Computed values

Calculations on Sr$_2$CuTeS$_5$ (Cmc2$_1$) with DFT-r2SCAN yield a total spin moment of 0.00 μB/formula unit. With DFT-r2SCAN, we obtain for Co2Ni (I4/mmm) a total spin moment of 4.44 μB/formula unit.